First-principles data

1L-PtTeS/1L-GaS by r2SCAN+rVV10 → binding energy 13.80 meV/Å², spacing 3.334 Å, interface dipole 0.188 eV
BiTeCl on HfSeS by r2SCAN+rVV10 → binding energy 10.6 meV/Å², spacing 3.25 Å, interface dipole -0.0300 eV
1L-MoTe2/1L-phosphorene by r2SCAN+rVV10 → binding energy 18.9 meV/Å², spacing 3.64 Å, interface dipole -0.124 eV
MoSi2N4 on BiTeCl by r2SCAN+rVV10 (remark: unreliable, as it has next to no gap) → binding energy 13.58 meV/Å², spacing 3.227 Å
1L-GaSe/1L-WTe2 by r2SCAN+rVV10 → binding energy 14.41 meV/Å², spacing 3.771 Å, interface dipole 0.003 eV
1L-SnSb2Te4/1L-PtSTe by r2SCAN+rVV10 → binding energy 15.03 meV/Å², spacing 3.705 Å, interface dipole 0.061 eV
1L-WSe2/1L-ZrSe3 by r2SCAN+rVV10 → binding energy 17.17 meV/Å², spacing 3.534 Å, interface dipole 0.003 eV
1L-SnO/1L-antimonene by r2SCAN+rVV10 → binding energy 11.1 meV/Å², spacing 3.90 Å, interface dipole -0.0854 eV